Q: What does DFT (r2SCAN) give for rhombohedral GeIr$_{3}$La$_{2}$ [R$\bar{3}$m]?
A: The closest Ir–Ge contact distance is 2.62 Å and the closest La–Ir contact distance is 3.03 Å.

Task: estimate the DFT (r2SCAN) result for Ca2YOsO6 [P21/c].
Answer: closest Os–O contact distance 1.96 Å, closest Y–O contact distance 2.22 Å and closest Ca–O contact distance 2.34 Å

Q: What does DFT (r2SCAN) give for monoclinic Au$_{3}$GaPd$_{6}$ [P2$_{1}$/m]?
A: The closest Pd–Ga contact distance is 2.51 Å, the closest Pd–Pd contact distance is 2.71 Å and the closest Pd–Au contact distance is 2.74 Å.

Q: What does DFT (r2SCAN) give for ScZnGaAl [Pmmm]?
A: The closest Sc–Ga contact distance is 2.85 Å and the closest Zn–Al contact distance is 2.85 Å.

Q: What does DFT (r2SCAN) give for tetragonal AlF$_{4}$Rb [I4/mcm]?
A: The closest Al–F contact distance is 1.75 Å and the closest Rb–F contact distance is 2.70 Å.

Task: estimate the r2SCAN+rVV10 result for triclinic C$_{11}$H$_{13}$ClN$_{2}$O [P$\bar{1}$].
Answer: closest H–Cl contact distance 1.92 Å

Q: What does DFT (r2SCAN) give for TbScO3 [Pnma]?
A: The closest Sc–O contact distance is 2.08 Å and the closest Tb–O contact distance is 2.24 Å.

Q: What does DFT (r2SCAN) give for orthorhombic BaMoN$_{4}$Sr$_{2}$ [Pmn2$_{1}$]?
A: The closest Mo–N contact distance is 1.85 Å, the closest Sr–N contact distance is 2.43 Å and the closest Ba–N contact distance is 2.54 Å.

Task: estimate the DFT (r2SCAN) result for ZrTi2N4 [Cmcm].
Answer: closest Ti–N contact distance 2.00 Å and closest Zr–N contact distance 2.14 Å

Q: What does DFT (r2SCAN) give for La2Ni2Ga [C2/c]?
A: The closest Ni–Ni contact distance is 2.58 Å, the closest Ni–Ga contact distance is 2.60 Å and the closest La–Ni contact distance is 2.86 Å.

Q: What does DFT (r2SCAN) give for rhombohedral HfMg [R$\bar{3}$m]?
A: The closest Hf–Hf contact distance is 3.02 Å and the closest Mg–Mg contact distance is 3.20 Å.

Q: What does r2SCAN+rVV10 give for trigonal Bi$_{2}$Mg$_{2}$Pu [P$\bar{3}$m1]?
A: The closest Mg–Bi contact distance is 2.90 Å and the closest Pu–Bi contact distance is 3.31 Å.